Simulation summary

We ran r2SCAN on Ta2TiSi4Ge2 (space group P1, triclinic) and found that its avg. distance from Si to its 10 NNs is 2.709 Å.